Calculated properties

Q: What does HSE give for orthorhombic CaLuSi₂ [#38]?
A: The volume of the conventional unit cell (8 atoms) is 173.2 Å³.

Task: estimate the HSE result for Sc2Ru3Sn [Cmmm].
Answer: volume of the unit cell (Z = 2) 193.4 Å³

Task: estimate the vdW-DF2 result for hexagonal germanium carbide (GeC) [#194].
Answer: conventional cell volume (Z = 2) 74.31 Å³

Q: What does mBEEF give for tetragonal YAg₃P [#99]?
A: The unit cell volume (5 atoms) is 98.73 Å³.